Computed values

As measured, LiF (Fm-3m) has a cohesive energy of 203.6 kcal/mol (single crystal, atomization enthalpy at 298.15 K). As measured, LiF (cubic, Fm-3m) has a density of 2.64 g/cm³ (298 K). r²SCAN predicts that LiF [P63/mmc] has a mass density of 2.60 g cm⁻³ and a cohesive energy per atom of 4.29 eV per atom.
r²SCAN predicts that MgCd2TeO6 [P21/c] has a formation energy per atom of -1.66 eV per atom.